Computed values

r2SCAN+U predicts that FeInAs₂O₈ [#119] (temperature: 300 K) has a κ_lat of 3.4 W m⁻¹ K⁻¹, a lattice contribution to thermal conductivity in the isotopically pure limit of 3.4 W m⁻¹ K⁻¹, a lattice thermal conductivity at a crystallite size of 100 nm of 2.9 W m⁻¹ K⁻¹, a thermal diffusivity α (lattice only) of 1.3 mm²/s, a ρc_v of 2.67 MJ/(m³ K) and a Cv-weighted anharmonic phonon linewidth as % of frequency of 3.6.
r2SCAN+rVV10 with HSE06 band edges gives hexagonal WC (101̄0)/α-GaGeTe (0001) (remark: this method failed a lab check: a barrier's change between two metals on one substrate) an electron Schottky barrier of 0.95 eV and a hole Schottky barrier of -0.15 eV.